Simulation summary

## Sr3Ga4Al2 (space group P-6m2, #187)
r2SCAN meta-GGA results
energy above the convex hull: 13 meV per atom
cohesive energy: 3.15 eV/atom
density of states at the Fermi level: 0.42 per eV per atom
bare electronic specific heat coefficient γ: 8.82 mJ/(mol K²)
mass per unit volume: 4.15 g/cm³

## Mg7Pd2Ga2 (space group C2/m, #12)
r2SCAN meta-GGA results
energy above the convex hull: 5 meV per atom
cohesive energy: 2.73 eV/atom
density of states at the Fermi level: 0.29 per eV per atom
bare electronic specific heat coefficient γ: 7.6 mJ/(mol K²)
mass per unit volume: 4.29 g/cm³